{"compound": "NbVMo6", "space_group": "Amm2", "method": "DFT (r2SCAN)", "plasma frequency [eV]": 6.94, "rms Fermi velocity [×10⁵ m/s]": 7.80, "resistivity times mean free path [×10⁻¹⁶ Ω m²]": 8.43, "lowest plasma frequency [eV]": 6.73, "highest plasma frequency [eV]": 7.19, "resistivity times mean free path along best axis [×10⁻¹⁶ Ω m²]": 8.09}
{"compound": "Sc2Pd7Au3", "space_group": "Fmmm", "method": "DFT (r2SCAN)", "electrons per atom (filled shells, Sc 3d)": 1.7, "band centre from the Fermi level (filled shells, Sc 3d) [eV]": -2.82, "electrons per atom (filled shells, Pd 4d)": 9.4, "band centre from the Fermi level (filled shells, Pd 4d) [eV]": -2.55, "electrons per atom (filled shells, Au 5d)": 9.7, "band centre from the Fermi level (filled shells, Au 5d) [eV]": -4.52}
{"compound": "Ca2Cu4Zn3Al", "space_group": "P-4m2", "method": "DFT (r2SCAN)", "mean Bader charge (Ca) [e]": 1.41, "mean Bader charge (Cu) [e]": -0.77, "mean Bader charge (Zn) [e]": -0.26, "mean Bader charge (Al) [e]": 1.06}
{"compound": "LiRhS2", "space_group": "P-3m1", "method": "r2SCAN shifted to the HSE06 gap", "theoretical onset above band gap [eV]": 0.25, "onset of direct absorption at 10 per μm [eV]": 2.28, "direct absorption at 589 nm [per μm]": 0.00, "efficiency of an ideal solar cell 0.5 μm thick by direct absorption [%]": 16.0}
{"compound": "Li3ReN3", "space_group": "P21/c", "method": "DFT (r2SCAN)", "formation energy [eV/atom]": -0.66}
{"compound": "Ti5Cr", "space_group": "Cmmm", "method": "DFT (r2SCAN)", "plasma frequency [eV]": 2.96, "rms Fermi velocity [×10⁵ m/s]": 2.68, "resistivity times mean free path [×10⁻¹⁶ Ω m²]": 16.2, "lowest plasma frequency [eV]": 2.78, "highest plasma frequency [eV]": 3.28, "resistivity times mean free path along best axis [×10⁻¹⁶ Ω m²]": 13.4}
{"compound": "Ba2SiS", "space_group": "Cmcm", "method": "r2SCAN+rVV10", "states at the Fermi level [per eV per atom]": 0.21}
{"compound": "Na3AmF8", "space_group": "I4/mmm", "method": "DFT (r2SCAN)", "hole mass (in the ab plane) [m_e]": 3.3}
{"compound": "BaNiIrZn", "space_group": "R3m", "method": "DFT (r2SCAN)", "mean Bader basin volume (Ba) [Å³]": 28.3, "mean Bader basin volume (Ni) [Å³]": 15.8, "mean Bader basin volume (Ir) [Å³]": 27.6, "mean Bader basin volume (Zn) [Å³]": 15.6}
{"compound": "RbLaSi(CN2)4", "space_group": "I-4", "method": "hybrid DFT (HSE06)", "theoretical band gap [eV]": 5.63}
{"compound": "HfZr3Nb", "space_group": "P-1", "method": "DFT (r2SCAN)", "states at the Fermi level per eV per atom of its element (Hf 5d)": 0.94, "states at the Fermi level per eV per atom of its element (Zr 4d)": 1.01, "states at the Fermi level per eV per atom of its element (Nb 4d)": 1.17}
{"compound": "Au3ScO6", "space_group": "P-1", "system": "O self-interstitial (O_i)", "method": "r2SCAN with HSE06 band edges", "remark": "further charges may be stable", "transition level above valence band (0/-1) [eV]": 2.08, "transition level below conduction band (0/-1) [eV]": 0.46}